{"compound": "Mg2Gd2O5", "space_group": "P2_1/m", "method": "r2SCAN meta-GGA", "average volume per atom [Å³ per atom]": 13.0}
{"compound": "Sn4Co2Mn", "space_group": "R-3m", "method": "GGA-PBEsol", "average volume per atom [Å³ per atom]": 16.6}
{"compound": "Ru4V5Nb", "space_group": "P4/mmm", "method": "r2SCAN meta-GGA", "average volume per atom [Å³ per atom]": 13.8}
{"compound": "SnRh2ZnO6", "space_group": "Cm", "method": "r2SCAN+rVV10", "average volume per atom [Å³ per atom]": 11.3}